{"compound": "PdCu", "space_group": "R-3m, No. 166", "method": "PBEsol", "cell volume V (hexagonal axes, Z = 3) [Å³]": 78.68}
{"compound": "Ag2O3", "space_group": "Fdd2, No. 43", "method": "HSE06", "cell volume V [Å³]": 507.6, "number of atoms in the cell": 40}
{"compound": "MnScHf3N5", "space_group": "Cm", "method": "r²SCAN", "cell volume V [Å³]": 228.2, "number of atoms in the cell": 20}
{"compound": "V5Ru3B12", "space_group": "P-6m2, No. 187", "method": "r²SCAN", "cell volume V [Å³]": 174.6, "number of atoms in the cell": 20, "volume per atom [Å³]": 8.730}